BCaRu (space group P4/nmm)
functional: rSCAN
density of states within about 0.4 eV of the Fermi level: 0.553 states/eV per atom

rock-salt SeSr (space group Fm-3m), selenium vacancy (VSe)
functional: r²SCAN+rVV10 with HSE06 band edges
remark: further charges may be stable
zero phonon line (electron capture at charge +2): 1.83 eV
relaxation energy (electron capture at charge +2): 0.46 eV
mean phonon energy (electron capture at charge +2): 18 meV
lower bound on the Huang Rhys factor (electron capture at charge +2): 26.0
classical barrier to nonradiative capture (electron capture at charge +2): 1.00 eV
emission peak if radiative (electron capture at charge +2): 1.36 eV